Calculated properties

r²SCAN predicts that ScP5O14 [Pnma, no. 62] has a net moment per formula unit of 0.00 μB.